Remeika phase Sr3Ir4Sn13, 119Sn Mössbauer spectrum by r2SCAN meta-GGA => mean isomer shift against CaSnO3 or SnO2 2.16 mm/s
La2Sn3Bi3 (space group #47), 119Sn Mössbauer spectrum by r2SCAN+rVV10 => mean isomer shift against CaSnO3 or SnO2 2.57 mm/s
Sn3SbAs2 (space group Fmm2), 119Sn Mössbauer spectrum by r2SCAN+rVV10 => mean isomer shift against CaSnO3 or SnO2 2.47 mm/s
Ca2MgAg3Sn4 (space group #115), 119Sn Mössbauer spectrum by r2SCAN meta-GGA => mean isomer shift against CaSnO3 or SnO2 2.00 mm/s
Ca4AuSn3 (space group #123), 119Sn Mössbauer spectrum by r2SCAN meta-GGA => mean isomer shift against CaSnO3 or SnO2 2.22 mm/s